Simulation summary

Task: estimate the GGA-PBEsol result for VHf₂ (P4/nmm).
Answer: unit cell volume 111.7 Å³, number of atoms in the cell 6 and volume per atom 18.61 Å³

Task: estimate the GGA-PBEsol result for VCr₃Si₄ (R3).
Answer: volume of the unit cell (hexagonal axes) 290.7 Å³ and number of atoms in the cell 24